{"compound": "RbSn2Cl5", "space_group": "I4/mcm", "method": "r²SCAN+rVV10 and r²SCAN", "total infrared intensity [km/mol]": 1764, "highest polar longitudinal frequency [cm-1]": 264}